Within r2SCAN, triclinic Na2H4Te2O7 (space group P-1) is found to have a frequency of the strongest IR mode of 3387 1/cm, a band strength A of the most intense IR absorption of 3623 km/mol, an IR intensity summed over all modes of 12747 km/mol and a highest LO frequency of the IR-active modes of 3445 1/cm.
Within r2SCAN, orthorhombic Mg2(PO4)Cl (space group Pna2_1) is found to have a frequency of the strongest IR mode of 1052 1/cm, a band strength A of the most intense IR absorption of 763 km/mol, an IR intensity summed over all modes of 4435 km/mol and a highest LO frequency of the IR-active modes of 1136 1/cm.
monoclinic CaVSi2O7 (space group C2) was studied in r²SCAN+U and HSE06, where its frequency of the strongest IR mode equals 955 1/cm, its band strength A of the most intense IR absorption equals 2418 km/mol, its IR intensity summed over all modes equals 12786 km/mol and its highest LO frequency of the IR-active modes equals 1123 1/cm.
monoclinic Zn2TeSe (space group Cm) was studied in r²SCAN+rVV10 and r²SCAN, where its frequency of the strongest IR mode equals 195 1/cm, its band strength A of the most intense IR absorption equals 140 km/mol, its IR intensity summed over all modes equals 635 km/mol and its highest LO frequency of the IR-active modes equals 236 1/cm.
monoclinic SrHfGeO5 (space group C2/c) was studied in r2SCAN, where its frequency of the strongest IR mode equals 554 1/cm, its band strength A of the most intense IR absorption equals 1444 km/mol, its IR intensity summed over all modes equals 6858 km/mol and its highest LO frequency of the IR-active modes equals 821 1/cm.
SmVO4 (space group I41/amd) was studied in r2SCAN, where its frequency of the strongest IR mode equals 790 1/cm, its band strength A of the most intense IR absorption equals 2797 km/mol, its IR intensity summed over all modes equals 5690 km/mol and its highest LO frequency of the IR-active modes equals 960 1/cm.
Within r2SCAN, tetragonal CaCu2O2 (space group I4_1/amd) is found to have a frequency of the strongest IR mode of 613 1/cm, a band strength A of the most intense IR absorption of 647 km/mol, an IR intensity summed over all modes of 2193 km/mol and a highest LO frequency of the IR-active modes of 686 1/cm.
trigonal BaRhTeO6 (space group P312) was studied in r²SCAN and HSE06, where its frequency of the strongest IR mode equals 459 1/cm, its band strength A of the most intense IR absorption equals 2975 km/mol, its IR intensity summed over all modes equals 5450 km/mol and its highest LO frequency of the IR-active modes equals 690 1/cm.
Within r2SCAN, tetragonal CuZn2AlS4 (space group I-42m) is found to have a frequency of the strongest IR mode of 432 1/cm, a band strength A of the most intense IR absorption of 836 km/mol, an IR intensity summed over all modes of 2398 km/mol and a highest LO frequency of the IR-active modes of 468 1/cm.